Calculated properties

compound & symmetry & theory & remark & result \\
\hline
nitrogen(III) fluoride (NF3) & P63 & r2SCAN+rVV10 & - & unit-cell volume 114.7 Å³; number of atoms in the cell 8; volume per atom 14.34 Å³ \\
Bi & Pnma & r2SCAN & doubtful & unit cell volume 137.9 Å³; number of atoms in the cell 4; volume per atom 34.46 Å³ \\
Zn2SSe & P-4m2 & PBE+D3(BJ) & - & volume of the unit cell (4 atoms) 84.28 Å³; volume per atom 21.07 Å³ \\
K3RbAu2P2 & Pm & HSE06 & - & unit cell volume 235.6 Å³; number of formula units Z 1 \\
AuIn2Sb2 & Aea2 & MACE-MPA-0 (machine-learned potential) & - & unit cell volume (Z = 4) 524.2 Å³ \\
Nb3V & Cmcm & MACE-MPA-0 (machine-learned potential) & - & conventional cell volume 273.2 Å³; number of formula units Z 4; volume per atom 17.08 Å³ \\
RbCaSbBr6 & P312 & MACE-MPA-0+D3(BJ) (machine-learned potential) & - & unit cell volume (Z = 1) 342.6 Å³ \\
ZrPtAl & P-62m & PBEsol+SOC & - & volume of the unit cell 156.5 Å³; number of formula units Z 3 \\